Within DFT-HSE06, chromium carbodiimide (No. 167) is found to have a computed band gap of 3.00 eV. Within DFT (LDA), PtPdNi2Si2 (No. 99) (+1.6% uniaxial deformation along [001]) is found to have a computed band gap of 0.00 eV. Within DFT-HSE06, ferroelectric orthorhombic zirconium dioxide (+2.4% shear deformation between [001] and [010]) is found to have a computed band gap of 5.47 eV. When unstrained ZrO2 (phase not stated) is measured, the band gap is 6.0 eV (298 K). Within DFT-HSE06, Rb2NiBrCl2I (No. 38) is found to have a computed band gap of 2.66 eV. Na3Rh2USe6 (C2/m) was studied in DFT-HSE06, where its computed band gap equals 0.42 eV. Within DFT-r2SCAN, GaY4N5 (No. 44) is found to have a computed band gap of 1.82 eV. Cu3In (P63/mmc) was studied in DFT-r2SCAN, where its computed band gap equals 0.00 eV. Ca5GaBr5 (No. 12) was studied in DFT-HSE06, where its computed band gap equals 1.10 eV. delafossite KCeS2 was studied in GW (G₀W₀@HSE06), where its computed band gap equals 2.06 eV. Within DFT-r2SCAN, Ca3Ni2Ga4 (C2/m) is found to have a computed band gap of 0.00 eV. Within DFT-r2SCAN, AgRhS2 (R3m) is found to have a computed band gap of 0.81 eV. Within MS-PBEl, Bi2Ge3O9 (No. 176) ((0001) in-plane biaxial strain of +1.5%) is found to have a computed band gap of 3.40 eV. Within DFT-HSE06, Li2PaZrS4 (P2/m) is found to have a computed band gap of 0.00 eV. Within DFT-HSE06, RbAuSnSe3 (No. 103) is found to have a computed band gap of 2.32 eV. Within RS-DDH, CaRhO6Br (P312) (on the lattice of CaRhO6I) is found to have a computed band gap of 1.29 eV. Within DFT-HSE06, Be2GeO4 (R-3) is found to have a computed band gap of 6.15 eV.